Computed values

Within r2SCAN+U (on a learned potential's structures, which DFT didn't relax again where its forces were small, with any size correction from that potential's own relaxations), FeAlTiO₅ (space group #36) (ion: Cu, by: interstitial, directions: 1) is found to have a migration energy E_m of Cu_i along the easiest route of 1.01 eV.